First-principles data

At the r2SCAN meta-GGA level, Yb3InP (P4/mmm) shows a volume of the conventional unit cell of 139.0 Å³ and a number of atoms in the cell of 5.

At the r2SCAN meta-GGA level, Cr5Ge (C2/m) shows a volume of the conventional unit cell (12 atoms) of 162.6 Å³ and a volume per atom of 13.55 Å³.